DFT results

C7H4AgNO2S2 (P21/c); r²SCAN+rVV10; heat of formation -0.12 eV atom⁻¹
Cd4S3Se (Pmn21), Ga substituting for Cd (site 1 of 3), 1 in 16; r²SCAN; lattice parameter a 8.398 angstrom; cell length b 7.257 angstrom; unit-cell edge length c 6.864 angstrom; mean dopant–neighbour distance over the 4 closest atoms 2.378 angstrom; relative change in mean atomic volume -0.288 %